First-principles data

The (100) facet of Lu$_2$Cu$_2$In [P4/mbm] (3.6-Å-thick slab) was studied in BEEF-vdW, where its electronic density of states near the Fermi level (within about 0.2 eV) equals 0.908 states/eV per atom.